First-principles data

r2SCAN with HSE06 band edges run on Ti on O-terminated diamond(110) (remark: this method failed its lab check) finished: electron Schottky barrier = 3.38 eV, hole Schottky barrier = 1.92 eV